Simulation summary

Compound & Space group & System & Method & Unpaired electrons (charge +1) & Unpaired electrons (charge 0) & Unpaired electrons (charge -1) \\
\hline
Sr$_{2}$P$_{2}$S$_{6}$ & P2$_{1}$/c, monoclinic & S-site N (NS), 4e site (0.09, 0.2, 0.94) & r2SCAN with HSE06 band edges & 0.00 & 1 & 0.00 \\